Simulation summary

RaAsF [Cmcm, no. 63]
functional: r²SCAN+rVV10
interband ε2 (3 eV): 1.1
interband ε2 (5 eV): 6.0